First-principles data

* W3MoV6 (space group Amm2, no. 38): DFT (r2SCAN) unit cell volume 283.5 Å³, number of atoms in the cell 20
* hexagonal InGaO3 (space group P63/mmc): WC unit cell volume 117.5 Å³, number of atoms in the cell 10